First-principles data

crystal; symmetry; theory; result
trigonal AgAuSn₂; P-3m1; PET-OMat-S (machine-learned potential); "volume of the conventional unit cell 96.50 Å³; number of formula units Z 1"
LiLaY2; R-3m; r2SCAN meta-GGA; "unit-cell volume (hexagonal axes, 12 atoms) 384.6 Å³; volume per atom 32.05 Å³"